Computed values

According to r2SCAN+rVV10, tetragonal LaMgAsO (space group P4/nmm) has a unit cell volume of 161.3 Å³, a number of formula units Z of 2 and a volume per atom of 20.17 Å³.
According to r2SCAN+U, monoclinic chromium(II) fluoride (CrF2) (space group P21/c) has a unit cell volume (6 atoms) of 78.36 Å³.